compound  space group  case  theory  remark  result
InRuI₆  C2  -  PBEsol+SOC  -  largest single-site spin moment (m_max) 0.563 μ_B; maximum absolute m_orb over all atomic sites 0.172 μ_B
rutile germanium dioxide  -  Rh incorporated on the Ge sublattice (Rh_Ge), site fraction 1/8  optB88-vdW  doubtful: differences from other cells or methods may come from unequal k-meshes, smearings or other settings  largest single-site spin moment (m_max) 0.554 μ_B
TlVF₃  Pm3̄m  -  PBEsol+SOC  -  largest single-site spin moment (m_max) 2.605 μ_B; maximum absolute m_orb over all atomic sites 0.027 μ_B
FeYF₆ (001)  Fm3̄m  film 4.1 angstroms in thickness  PBEsol  -  largest single-site spin moment (m_max) 3.902 μ_B